{"formula": "Ag6 Ca1 In6", "sg": "C2/m", "case": "Cd on the Ag site (site 1 of 2), sublattice concentration 1/12", "xc": "optB88-vdW", "DOS within ~0.4 eV of E_F [states/eV per atom]": 0.339}
{"formula": "K4Cu4SeS3", "sg": "Imm2", "case": "+2.4% biaxial strain in the (010) plane", "xc": "HSE06", "lowest zone-centre optic mode frequency (negative when imaginary) [cm-1]": 56.75}
{"formula": "In2 Mo1 O6", "sg": "P4₂/mnm", "case": "negative charge carriers (e⁻)", "xc": "r²SCAN + SOC", "300 K Seebeck coefficient when doped to 1e+18 carriers per cubic centimeter [μV/K]": -457, "300 K Seebeck coefficient when doped to 1e+19 carriers per cubic centimeter [μV/K]": -263, "300 K Seebeck coefficient when doped to 1e+20 carriers per cubic centimeter [μV/K]": -102, "300 K Seebeck coefficient when doped to 1e+21 carriers per cubic centimeter [μV/K]": -30}
{"formula": "Au1 Br4 Cs2", "sg": "P4/mmm", "xc": "r²SCAN+rVV10 shifted to the HSE06 gap", "n(0)": 2.02, "optical dielectric constant": 4.08, "refractive index at 589 nm": 1.61, "long-wavelength refractive-index anisotropy": 0.529, "optical anisotropy Δn (589 nm)": 0.088, "direct-transition absorption onset at α = 1 × 10⁴ cm⁻¹ [eV]": 1.45}
{"formula": "Fe₀.₅Ni₁.₅MnAl", "sg": "I4/mmm", "case": "random substitutional alloy", "xc": "r2SCAN", "mean Fe–Mn NN distance [angstrom]": 2.51, "mean Fe–Al NN distance [angstrom]": 2.49, "mean Ni–Mn NN distance [angstrom]": 2.50, "mean Ni–Al NN distance [angstrom]": 2.50}
{"formula": "Ba4Bi3SbO12", "sg": "C2/m", "xc": "HSE06 + SOC", "undoped Seebeck coefficient at 900 K in the density-of-states scattering model [μV/K]": -520}
{"formula": "Br3 Mg3 P1", "sg": "Pm", "xc": "PBEsol", "lowest zone-centre optic mode frequency (negative when imaginary) [cm-1]": 36.76, "one-third of the trace of the high-frequency dielectric tensor": 3.864, "polarization-averaged long-wavelength refractive index": 1.966}
{"formula": "monolayer phosphorene on Ti(10-11)", "xc": "r²SCAN+rVV10", "remark": "the sheet didn't stay whole", "ideal work of separation (unrelaxed) [J/m²]": 6.32, "interlayer distance [angstrom]": 1.64, "WF of the contact [eV]": 4.21, "change in vacuum level upon adsorption of the 2D material [eV]": 0.388}
{"formula": "cubic calcium(111)/orthorhombic SrCaSn(101) interface", "xc": "r²SCAN+rVV10 with HSE06 band edges", "remark": "this method failed a lab check: a barrier's change between two metals on one substrate", "n-type SBH [eV]": 0.0483, "p-type SBH [eV]": 0.571}
{"formula": "Ba1 Ca1 F7 Ga1", "sg": "P2/c", "xc": "r²SCAN shifted to the HSE06 gap", "index of refraction at 26° to the a-axis for a wavelength of 589 nm": 1.50, "refractive index for 589 nm light polarised parallel to the b-axis": 1.50, "n(589 nm) at 13° from c": 1.51}
{"formula": "Ba1 Be2 Cl8 Sn1", "sg": "R3̄", "xc": "r²SCAN+rVV10", "Be–Cl nearest-neighbor distance [angstrom]": 2.00, "Sn–Cl nearest-neighbor distance [angstrom]": 2.85, "Ba–Cl nearest-neighbor distance [angstrom]": 3.32}
{"formula": "La2 Rh4 Sb3 Zr1", "sg": "P4̄m2", "xc": "LDA", "DOS within ~0.4 eV of E_F [states/eV per atom]": 0.752}